Crystal  Space group  System  Functional  Remark  Result
Mg11Mn8Fe2Ge8VO40  R-3m  -  r2SCAN+U  the magnetic order is undecided  net spin moment 0.2 μ_B/atom
La3FeO7 (lanthanum iron oxide)  Cmcm  -  r2SCAN+U  -  one-dimensional rms displacement of La atoms at 0 K 0.036 Å; one-dimensional rms displacement of Fe atoms at 0 K 0.038 Å; one-dimensional rms displacement of O atoms at 0 K 0.061 Å
zinc-blende cadmium monosulfide  F-43m  Cd self-interstitial (Cd_i), in the growth environment that most promotes this defect  r2SCAN with HSE06 band edges  further charges may be stable  formation energy at the VBM for charge state +2 -1.51 eV; formation energy at the VBM for charge state +1 0.49 eV; formation energy at the VBM for charge state 0 2.57 eV
Hf2NiP2 (hafnium nickel phosphide)  P63/mmc  -  DFT (r2SCAN)  -  bulk modulus B_0 178 GPa
HgCdSe2  Cm  holes  HSE06 + spin-orbit coupling  -  Seebeck coefficient at 600 K and a carrier concentration of 1e+18 cm⁻³ 562 μV K⁻¹; Seebeck coefficient at 600 K and a carrier concentration of 1e+19 cm⁻³ 392 μV K⁻¹; Seebeck coefficient at 600 K and a carrier concentration of 1e+20 cm⁻³ 207 μV K⁻¹; Seebeck coefficient at 600 K and a carrier concentration of 1e+21 cm⁻³ 82 μV K⁻¹
C36 Laves phase MgNi2  -  -  DFT (r2SCAN)  the magnetic order is undecided  net spin moment 0.2 μ_B/atom
CuMg2V2O8  P21/c  -  hybrid DFT (HSE06)  -  theoretical VBM–CBM gap 3.4 eV
Zr-Co-Sn compound Zr2Co2Sn  -  (100) surface slab, roughly 11 angstroms thick, using the ordered phase's crystallographic axes, outermost cobalt atoms replaced by manganese  PBEsol+DMFT  -  largest screened d-shell local moment in the paramagnetic phase 3.633 μB; largest instantaneous d-electron local moment 3.751 μB
TlAcO3 (thallium actinium oxide)  P21/m  -  G0W0 with spin-orbit coupling  -  theoretical VBM–CBM gap 2.8 eV
La2Zr2O7  C2/m  interstitial Zr  DD-RSH-CAM  further charges may be stable  E(+4/+3) - E_VBM 4.37 eV; E_CBM - E(+4/+3) 2.83 eV; E(+3/+2) - E_VBM 5.19 eV; E_CBM - E(+3/+2) 2.01 eV; E(+2/+1) - E_VBM 5.81 eV; E_CBM - E(+2/+1) 1.40 eV
Ruddlesden-Popper Sr2HfO4  I4/mmm  holes  HSE06 + spin-orbit coupling  -  Seebeck coefficient at 300 K and a carrier concentration of 1e+18 cm⁻³ 639 μV K⁻¹; Seebeck coefficient at 300 K and a carrier concentration of 1e+19 cm⁻³ 441 μV K⁻¹; Seebeck coefficient at 300 K and a carrier concentration of 1e+20 cm⁻³ 249 μV K⁻¹; Seebeck coefficient at 300 K and a carrier concentration of 1e+21 cm⁻³ 100 μV K⁻¹
PdZn2Al  P4/mmm  -  DFT (r2SCAN)  -  interband contribution to ε_2 at 0.5 eV 28; interband contribution to ε_2 at 0.75 eV 16; interband contribution to ε_2 at 1 eV 10; interband contribution to ε_2 at 1.25 eV 16; interband contribution to ε_2 at 1.5 eV 23; interband contribution to ε_2 at 2 eV 17
NaGaHfCl6 (sodium gallium hafnium chloride)  P-31c  -  r2SCAN+rVV10  -  formation energy -1.9 eV atom⁻¹
In2GeTe4  I-4  -  r2SCAN+rVV10  -  electron density-of-states effective mass 1.0 mₑ; conduction band effective density of states N_c at 300 K 2.7e+19 cm⁻³; energy of the next conduction band above the lowest one 0.18 eV; hole effective mass 0.90 mₑ; m_h* (DOS) 3.5 mₑ; N_v at 300 K 1.6e+20 cm⁻³
Ca-La-Au compound Ca2LaAu2  P21/m  -  DFT (r2SCAN)  -  electronic DOS at the Fermi energy 0.71 per eV per atom
Au2AlBSe4  I-4  -  hybrid DFT (HSE06)  -  D_calc 7.240 g/cm^3; average distance from each atom to its closest neighbor 2.251 Å; a-axis lattice constant 5.728 Å; lattice parameter c 10.45 Å; mean distance between the gold site and the 4 closest atoms 2.612 Å